Calculated properties

GGA-PBEsol predicts that AlB2P2As [I-4m2] (remark: doubtful) has an average high-frequency dielectric constant of 10.41 and a direction-averaged n(0) of 3.227.
r²SCAN predicts that Be15Cu8Hf6 [Fm-3m] has a width of the spectral range with hyperbolic behavior of 0.00 eV, a CIE 1976 a,b chroma of 3, a lightness L* of 81, a CIELAB a* of -1, a yellowness (b*) of 3 and a smallest eigenvalue of the plasma frequency tensor of 3.14 eV.